Simulation summary

crystal & symmetry & system & theory & result \\
\hline
Sc6SbSe2S3 & C2/m & - & r2SCAN meta-GGA & absorption cross section per unit volume of a small sphere in water from 400 to 700 nm 25 μm²/μm³; absorption cross section per unit volume of a small sphere in water from 700 to 1350 nm 10 μm²/μm³ \\
bismuth selenobromide & Pnma & absolute temperature 300 K & r²SCAN+rVV10 & median mean free path Λ of thermal energy carriers 12 nm; median vg (heat carriers) 1.3 km s⁻¹; τ_median of heat-conducting phonons 9.4 ps \\
SnHg2GeAs4 & I-4 & - & r²SCAN+rVV10 & E_form 0.0 eV atom⁻¹ \\
SnRuBaP & P4/nmm & - & r²SCAN+rVV10 & barium electric field gradient (Vzz) -13.0 ×10²¹ V/m²; Ba quadrupolar asymmetry parameter ηQ 0.00; magnitude of e²qQ/h at the Ba site 74.3 MHz; highest nuclear quadrupole resonance frequency of barium 37.1 MHz; ruthenium electric field gradient (Vzz) 3.97 ×10²¹ V/m²; Ru quadrupolar asymmetry parameter ηQ 0.00 \\
NiCdF4 & Cmmm & - & r²SCAN+U & Bader partial charge averaged over Cd sites 1.52 e; Bader partial charge averaged over Ni sites 1.51 e; Bader partial charge averaged over F sites -0.76 e \\
A-type yttrium(III) oxide & - & ε_biax = +1.6% in the (0001) plane & r2SCAN meta-GGA & elastic strain energy 6.188 meV atom⁻¹; average in-plane stress (tensile positive) 4.477 GPa \\
Bi2CoTi6 & P-62m & - & r2SCAN meta-GGA & cobalt electric field gradient (Vzz) 5.76 ×10²¹ V/m²; Co quadrupolar asymmetry parameter ηQ 0.03; magnitude of e²qQ/h at the Co site 58.5 MHz; highest nuclear quadrupole resonance frequency of cobalt 12.5 MHz; bismuth electric field gradient (Vzz) 14.0 ×10²¹ V/m²; Bi quadrupolar asymmetry parameter ηQ 0.15 \\
SnHgYb & P6_3mc & neutral ytterbium vacancy, Yb-rich limit & r2SCAN meta-GGA & defect formation enthalpy ΔHf 1.7 eV \\
Nb2CrFe & Fm-3m & - & r2SCAN meta-GGA & calculated energy band gap 0.0 eV \\
Sn2AgNa3O6 & C2/m & - & r2SCAN meta-GGA & Bader partial charge averaged over Na sites 0.87 e; Bader partial charge averaged over Ag sites 0.55 e; Bader partial charge averaged over Sn sites 2.47 e; Bader partial charge averaged over O sites -1.35 e \\
Bi10Ca11(001) & I4/mmm & a half layer of Bi termination above 4 Ca & r²SCAN+rVV10 & work function Φ 3.9 eV \\
Hg2GeTe4 & I-42m & - & DFT (PBEsol) & E_form -0.1 eV atom⁻¹ \\